DFT results

r2SCAN predicts that V₅Zn₂ [I4/mmm, tetragonal] has a first-neighbor distance r(V–V) of 2.55 angstrom and a first-neighbor distance r(Zn–Zn) of 2.62 angstrom.
r2SCAN+rVV10 gives Sr₃Mn₂Cu₂Sb₄ [P-3m1, trigonal] a minimum Cu–Sb interatomic distance of 2.61 angstrom, a minimum Mn–Sb interatomic distance of 2.71 angstrom and a minimum Sr–Sb interatomic distance of 3.33 angstrom.
r2SCAN+rVV10 gives SnGe₃Te₄ [Pmn2₁, orthorhombic] a minimum Ge–Te interatomic distance of 2.78 angstrom and a minimum Sn–Te interatomic distance of 2.97 angstrom.
r2SCAN gives La₂NiAg [P4/mmm, tetragonal] a minimum La–Ni interatomic distance of 3.06 angstrom and a minimum La–Ag interatomic distance of 3.31 angstrom.